* cuprite-type gold(I) oxide: DFT-r2SCAN total magnetic moment 0.00 μB per formula unit
* Cs$_{2}$Co$_{2}$Ga$_{2}$O$_{7}$ (C2/m): DFT-r2SCAN total magnetic moment 0.00 μB per formula unit
* Y2CuGa3 (P3m1): DFT-r2SCAN total magnetic moment 0.00 μB per formula unit
* KMn3AsS2 (Immm): DFT-r2SCAN total magnetic moment 0.00 μB per formula unit